Simulation summary

Q: What does rev-vdW-DF2 give for monoclinic ordered Hf0.5Ti0.5S2 in C2/m?
A: The unit cell volume is 244.9 Å³, the number of atoms in the cell is 12 and the volume per atom is 20.41 Å³.

Q: What does PET-OMat-S (machine-learned potential) give for tetragonal ZrWTe8 in P422?
A: The unit cell volume (10 atoms) is 303.5 Å³.

Task: estimate the r²SCAN result for tetragonal Mg2ZrIn4Sn in I4/mmm.
Answer: unit cell volume (Z = 2) 369.1 Å³

Task: estimate the PET-OMat-S (machine-learned potential) result for 2H delafossite CuGaO2.
Answer: unit cell volume 91.07 Å³ and number of atoms in the cell 8

Task: estimate the LDA result for monoclinic GaGeSiO6 in P2.
Answer: unit cell volume (9 atoms) 144.5 Å³

Q: What does r²SCAN+rVV10 give for trigonal PbMn2O6 in P-31m?
A: The unit cell volume is 95.40 Å³ and the number of formula units Z is 1.

Task: estimate the r²SCAN+SOC result for Ta2Ir5RuSi4 in I4/mmm.
Answer: unit cell volume 330.4 Å³, number of atoms in the cell 24 and volume per atom 13.77 Å³

Task: estimate the PET-MAD-S 1.6 (machine-learned potential) result for trigonal Pb3Zn3SeTe5 in P3m1.
Answer: unit cell volume (Z = 1) 423.3 Å³ and volume per atom 35.28 Å³

Q: What does r²SCAN give for triclinic AgAuIn2Te8 in P-1?
A: The unit cell volume is 365.5 Å³ and the number of formula units Z is 1.

Q: What does r²SCAN give for TlSn4 in R-3m?
A: The unit cell volume (hexagonal axes, Z = 3) is 504.5 Å³.

Q: What does MACE-MPA-0 (machine-learned potential) give for rhombohedral VIrNiSi3 in R3m?
A: The unit cell volume (hexagonal axes, Z = 3) is 265.1 Å³.

Q: What does GGA-PBE give for orthorhombic BaCo2As4 in Fddd?
A: The unit cell volume (56 atoms) is 1196 Å³.

Task: estimate the HSE06+D3 result for AlBr3 in C2/m.
Answer: unit cell volume (16 atoms) 449.8 Å³

Task: estimate the rigid-ion Morse (force field) result for Sr2ZrSnO6 in P4/mbm.
Answer: unit cell volume (Z = 2) 275.1 Å³

Task: estimate the HSE result for cubic Li3Sb.
Answer: unit cell volume 276.4 Å³, number of atoms in the cell 16 and volume per atom 17.28 Å³

Q: What does optB88-vdW give for TiCoSi in P-62m?
A: The unit cell volume is 118.0 Å³, the number of formula units Z is 3 and the volume per atom is 13.11 Å³.

Task: estimate the LDA result for tetragonal SrClBr in P4/nmm.
Answer: unit cell volume 171.3 Å³ and number of atoms in the cell 6

Task: estimate the rVV10 result for monoclinic GeF4 in C2/c (remark: doubtful: two programs disagree under rVV10).
Answer: unit cell volume (20 atoms) 285.5 Å³ and volume per atom 14.27 Å³

Task: estimate the r²SCAN result for triclinic LiZn6Mo16TcO56 in P1.
Answer: unit cell volume 1450 Å³ and number of atoms in the cell 80

Task: estimate the GGA-PBEsol result for monoclinic CuHg2ScTe4 in Cm.
Answer: unit cell volume 505.9 Å³, number of atoms in the cell 16 and volume per atom 31.62 Å³

Q: What does HISS give for trigonal Cs2PbF6 in P-3m1?
A: The unit cell volume is 183.3 Å³ and the number of formula units Z is 1.

Q: What does r²SCAN give for orthorhombic BaZn2Sb2 in Pnma?
A: The unit cell volume (20 atoms) is 558.4 Å³.

Q: What does r²SCAN give for orthorhombic LaSn in Cmcm?
A: The unit cell volume (Z = 4) is 258.3 Å³ and the volume per atom is 32.29 Å³.

Q: What does GGA-PBE give for cubic ordered InAs0.75P0.25 in P-43m?
A: The unit cell volume is 232.8 Å³, the number of atoms in the cell is 8 and the volume per atom is 29.10 Å³.

Q: What does r²SCAN+D3(BJ) give for trigonal WMo2S5Se in P3m1?
A: The unit cell volume (Z = 1) is 164.5 Å³.

Q: What does RPBE give for rhombohedral ordered Si0.5Ge0.25Sn0.25 in R3m?
A: The unit cell volume (hexagonal axes, 12 atoms) is 304.9 Å³ and the volume per atom is 25.40 Å³.

Q: What does r²SCAN+rVV10 give for TcOF4 in P63/m?
A: The unit cell volume (36 atoms) is 532.8 Å³ and the volume per atom is 14.80 Å³.

Task: estimate the GGA-PBEsol result for tetragonal Cd2GeTe4 in I-42m.
Answer: unit cell volume 468.6 Å³ and number of atoms in the cell 14

Q: What does HSEsol give for orthorhombic MnCo2Pb3 in Cmmm?
A: The unit cell volume is 248.8 Å³ and the number of formula units Z is 2.

Task: estimate the r²SCAN result for orthorhombic Ag2ZnGeS2Se2 in Fmm2.
Answer: unit cell volume (32 atoms) 738.7 Å³

Task: estimate the PET-MAD-S 1.6+D3(BJ) (machine-learned potential) result for monoclinic C14H24Ge2 in C2/m.
Answer: unit cell volume 784.0 Å³ and number of atoms in the cell 80

Q: What does GGA-PBEsol give for CsCl-type CoSi in Pm-3m?
A: The unit cell volume is 20.84 Å³ and the number of atoms in the cell is 2.